{"compound": "KPaO2Se", "space_group": "P4mm", "method": "r2SCAN shifted to the HSE06 gap+SOC", "refractive index for 589 nm light polarised normal to the c axis": 2.10, "RI at 589 nm (along c)": 2.57}
{"compound": "amorphous Zr72Si28 alloy (at.%)", "method": "DFT (r2SCAN)", "remark": "a learned potential made the glass", "mass density (ρ) [g/cm³]": 5.958, "mean coordination number": 11.963, "bond length averaged over all bonds [angstrom]": 3.088, "energy of formation [eV atom⁻¹]": -0.465}
{"compound": "Y2ZrP3", "space_group": "I4/mmm", "system": "biaxially strained by -1% in the (001) plane", "method": "hybrid DFT (HSE06)", "lowest Γ-point phonon frequency excluding acoustic modes (imaginary reported as negative) [cm-1]": 106.6}
{"compound": "ScAl5N6", "space_group": "P31m", "method": "DFT (r2SCAN)", "CBM effective mass [mₑ]": 1.05}
{"compound": "Sr2PtSbO6(100) surface", "space_group": "C2/m", "system": "Sr-terminated, with O beneath, from the bulk band edges", "method": "hybrid DFT (HSE06)", "remark": "The ionisation energy lies outside the usual range, so it may be wrong", "surface IP [eV]": 2.25}
{"compound": "W7Ge", "space_group": "P4/mmm", "method": "DFT (r2SCAN)", "formation energy from the elements [eV atom⁻¹]": 0.16}
{"compound": "Mg4AuSn3", "space_group": "P4/mmm", "method": "DFT (r2SCAN)", "Au 5d PDOS at EF (states/eV/Au atom)": 0.048, "Sn 5s PDOS at EF (states/eV/Sn atom)": 0.072, "Sn 5p PDOS at EF (states/eV/Sn atom)": 0.43}
{"compound": "La6Au2CO", "space_group": "P2_1/c", "method": "DFT (r2SCAN)", "⟨V_Bader⟩(La) [Å^3]": 25.2, "⟨V_Bader⟩(Au) [Å^3]": 39.0, "⟨V_Bader⟩(C) [Å^3]": 18.2, "⟨V_Bader⟩(O) [Å^3]": 14.5}
{"compound": "Ru3Al2Si3", "space_group": "P-1", "system": "antisite ruthenium on the aluminum sublattice, Wyckoff position 2i (0.05, 0.64, 0.27), at the chemical potential limit that most favours the defect", "method": "r2SCAN with HSE06 band edges", "formation energy in the +1 charge state with the Fermi level at the valence band maximum [eV]": 3.12, "formation energy in the 0 charge state with the Fermi level at the valence band maximum [eV]": 2.59, "formation energy in the -1 charge state with the Fermi level at the valence band maximum [eV]": 2.74, "formation energy in the -2 charge state with the Fermi level at the valence band maximum [eV]": 2.91, "formation energy in the -3 charge state with the Fermi level at the valence band maximum [eV]": 3.44}
{"compound": "La2CuAuZn4Ge2", "space_group": "Amm2", "method": "WC", "remark": "doubtful: it includes the strain energy of another functional's geometry", "formation energy from the elements [eV atom⁻¹]": -0.50}
{"compound": "YBi2TaO8", "space_group": "Cmmm", "method": "hybrid DFT (HSE06)", "calculated Eg (with SOC) [eV]": 0.00}
{"compound": "SnReF6", "space_group": "Fm-3m", "method": "r2SCAN shifted to the HSE06 gap", "photon energy at which the direct absorption coefficient reaches 10 μm⁻¹ [eV]": 6.36, "direct optical absorption coefficient α at λ = 589 nm [per μm]": 0.00, "theoretical maximum power conversion efficiency of a 0.5 μm thick solar cell from direct absorption [%]": 0.0}
{"compound": "ZrSeTe", "space_group": "C2/m", "method": "rVV10", "lowest Γ-point phonon frequency excluding acoustic modes (imaginary reported as negative) [cm-1]": 62.26}
{"compound": "interface of HgCdS (Hg content 43.75%) with ZnSe, strained to GaAs (001)", "method": "HSE06+SOC", "CBO (ZnSe − Hg0.4375Cd0.5625S) [eV]": 1.320, "VBO (Hg0.4375Cd0.5625S − ZnSe) [eV]": -0.191, "calculated band gap Eg of Hg0.4375Cd0.5625S [eV]": 1.189, "calculated band gap Eg of ZnSe [eV]": 2.318}
{"compound": "PbFeO(BO3)", "space_group": "Pnma", "system": "at 600 K", "method": "r2SCAN+U", "cubic-to-harmonic force ratio in percent at classical thermal displacements": 20, "percentage contribution of four-phonon processes to the scattering of heat-carrying phonons": 15, "percentage of lattice thermal conductivity from wave-like tunnelling": 28}
{"compound": "YMgIn", "space_group": "P-62m", "method": "HSE06+SOC", "intrinsic electrical conductivity in the a direction divided by the relaxation time at room temperature [×10¹⁸ per Ω m s]": 37, "intrinsic electrical conductivity in the a direction divided by the relaxation time at 600 K [×10¹⁸ per Ω m s]": 38, "intrinsic electrical conductivity in the a direction divided by the relaxation time at 900 K [×10¹⁸ per Ω m s]": 40, "undoped electrical conductivity over relaxation time along the c axis at room temperature [×10¹⁸ per Ω m s]": 100, "undoped electrical conductivity over relaxation time along the c axis at 600 K [×10¹⁸ per Ω m s]": 100, "undoped electrical conductivity over relaxation time along the c axis at 900 K [×10¹⁸ per Ω m s]": 100}